Compound  Symmetry  Theory  Result  measured
KMgI3  R-3c  r²SCAN+rVV10  mass density 3.99 g/cm^3; crystal binding energy relative to isolated atoms 2.77 eV/atom  -
tetragonal NiCu2  I4/mmm, No. 139  r²SCAN  mass density 9.32 g/cm^3; energy relative to competing phases 39 meV per atom; crystal binding energy relative to isolated atoms 4.11 eV/atom; N(E_F) 0.57 per eV per atom  -
fluorite-type MgH2  -  r²SCAN  mass density 1.65 g/cm^3; crystal binding energy relative to isolated atoms 2.28 eV/atom; N(E_F) 0.06 per eV per atom  MgH2 (P42/mnm): cohesive energy 658.3 kJ/mol (298 K); MgH2 (tetragonal, P42/mnm): density 1.45 g/cm³ (298 K)
orthorhombic ThOsGe2  Cmcm, No. 63  r²SCAN  mass density 11.62 g/cm^3; energy relative to competing phases 74 meV per atom; crystal binding energy relative to isolated atoms 5.96 eV/atom; N(E_F) 0.54 per eV per atom  -
Li2HfSe3  C2/m  r²SCAN  mass density 5.79 g/cm^3; energy relative to competing phases -37 meV per atom; crystal binding energy relative to isolated atoms 4.38 eV/atom  -
cubic TlI  Fd-3m, No. 227  r²SCAN+rVV10  mass density 7.45 g/cm^3; energy relative to competing phases 330 meV per atom; crystal binding energy relative to isolated atoms 2.30 eV/atom  TlI (Cmcm): cohesive energy 425 kJ/mol (heats of formation); TlI (phase not stated): density 7.1 g/cm³ (one of two forms listed, form not named)
orthorhombic MoPtSi  Pnma, No. 62  r²SCAN  mass density 12.24 g/cm^3; energy relative to competing phases 71 meV per atom; crystal binding energy relative to isolated atoms 5.83 eV/atom; N(E_F) 0.41 per eV per atom  -
orthorhombic LiFeF4  Cmc21, No. 36  r²SCAN+U  mass density 3.24 g/cm^3  -
hexagonal LuScCd  P63/mmc, No. 194  r²SCAN  mass density 7.58 g/cm^3; energy relative to competing phases 6 meV per atom; crystal binding energy relative to isolated atoms 3.35 eV/atom; N(E_F) 0.35 per eV per atom  -
rhombohedral CaYS2  R-3m, No. 166  r²SCAN  mass density 3.67 g/cm^3; energy relative to competing phases 20 meV per atom; N(E_F) 0.33 per eV per atom  -
Li2GeO3  C2/c  r²SCAN  mass density 4.45 g/cm^3; energy relative to competing phases -42 meV per atom; crystal binding energy relative to isolated atoms 4.73 eV/atom  Li2GeO3 (Cmc21): density 3.5 g/cm³ (single crystal, 293 K, ultrasonic velocity)
rhombohedral CaCO3  R3m, No. 160  r²SCAN  mass density 2.93 g/cm^3; energy relative to competing phases 55 meV per atom; crystal binding energy relative to isolated atoms 6.02 eV/atom  CaCO3 (R-3c): cohesive energy 2850 kJ/mol, or 5.908 eV per atom (standard enthalpy of atomization); CaCO3 (phase not stated): density 2700 kg/m³ (biological mineral)
CdGeN2  I-42d  r²SCAN+rVV10  mass density 6.83 g/cm^3; energy relative to competing phases 9 meV per atom; crystal binding energy relative to isolated atoms 3.90 eV/atom  -
rhombohedral Pd3PbSbS2  R-3m, No. 166  r²SCAN  mass density 8.05 g/cm^3; N(E_F) 0.36 per eV per atom  -
NaIn2AlF6  Fm-3m  r²SCAN  mass density 4.57 g/cm^3; crystal binding energy relative to isolated atoms 4.34 eV/atom  -
cubic KCoCrF6  F-43m, No. 216  r²SCAN  mass density 3.58 g/cm^3; energy relative to competing phases 13 meV per atom; crystal binding energy relative to isolated atoms 4.43 eV/atom  -